DFT results

AgAlP2S6 (space group C2, No. 5) | r2SCAN | cell volume V (Z = 2) 426.6 Å³
ceria (CeO2) (space group Fm-3m, No. 225) | PBEsol+D3(BJ) | cell volume V (12 atoms) 155.3 Å³ | volume per atom 12.94 Å³